Simulation summary

Task: estimate the PBEsol+DMFT result for Co$_{2}$FeSi in Fm$\bar{3}$m, No. 225 (+1.8% shear strain between [001] and [110]).
Answer: largest local d moment surviving at long times in the paramagnet 2.474 μ_B and maximum instantaneous local moment of a d shell 2.692 μ_B

Task: estimate the PBEsol+DMFT result for a Te$_\text{S}^{0}$ center (site 2 of 7) in W$_{3}$VS$_{7}$Te in P3m1, No. 156 (36-atom cell).
Answer: largest local d moment surviving at long times in the paramagnet 0.730 μ_B and maximum instantaneous local moment of a d shell 1.958 μ_B

Task: estimate the PBEsol+DMFT result for B2 FeAl.
Answer: largest local d moment surviving at long times in the paramagnet 0.563 μ_B and maximum instantaneous local moment of a d shell 1.721 μ_B

Q: What does PBEsol+DMFT give for Fe$_{2}$CoGa in F$\bar{4}$3m, No. 216?
A: The largest local d moment surviving at long times in the paramagnet is 2.442 μ_B and the maximum instantaneous local moment of a d shell is 2.689 μ_B.

Q: What does PBEsol+DMFT give for V3CN2 in Ima2 (on the lattice of Ta3CN2)?
A: The largest local d moment surviving at long times in the paramagnet is 0.156 μ_B, the maximum instantaneous local moment of a d shell is 1.775 μ_B and the quasiparticle mass renormalization is 1.313.

Q: What does PBEsol+DMFT give for HgCr$_{2}$O$_{4}$ in I4$_{1}$/amd, No. 141 (-1% biaxial strain in the (100) plane)?
A: The largest local d moment surviving at long times in the paramagnet is 2.935 μ_B and the maximum instantaneous local moment of a d shell is 3.069 μ_B.

Task: estimate the PBEsol+DMFT result for a Cl$_\text{i}^{0}$ center in Tl$_{2}$MnGeCl$_{6}$ in R$\bar{3}$, No. 148 (30-atom cell) (remark: not the ground state).
Answer: largest local d moment surviving at long times in the paramagnet 4.842 μ_B and maximum instantaneous local moment of a d shell 4.858 μ_B

Task: estimate the PBEsol+DMFT result for CrCu$_{3}$ in Pmmn, No. 59 (-1% biaxial strain in the (001) plane).
Answer: largest local d moment surviving at long times in the paramagnet 3.937 μ_B and maximum instantaneous local moment of a d shell 4.081 μ_B

Q: What does PBEsol+DMFT give for LaCuF$_{6}$ in R$\bar{3}$, No. 148?
A: The largest local d moment surviving at long times in the paramagnet is 1.795 μ_B and the maximum instantaneous local moment of a d shell is 1.843 μ_B.

Q: What does PBEsol+DMFT give for Ta3Cu in Pm-3n?
A: The largest local d moment surviving at long times in the paramagnet is 0.010 μ_B, the maximum instantaneous local moment of a d shell is 0.506 μ_B and the quasiparticle mass renormalization is 1.002.

Q: What does PBEsol+DMFT give for TaTi$_{3}$ in I4/mmm, No. 139?
A: The largest local d moment surviving at long times in the paramagnet is 0.224 μ_B, the maximum instantaneous local moment of a d shell is 1.654 μ_B and the quasiparticle mass renormalization is 1.202.

Q: What does PBEsol+DMFT give for TiTa$_{3}$Nb$_{2}$N$_{6}$ in R32, No. 155?
A: The largest local d moment surviving at long times in the paramagnet is 0.074 μ_B, the maximum instantaneous local moment of a d shell is 1.580 μ_B and the quasiparticle mass renormalization is 1.067.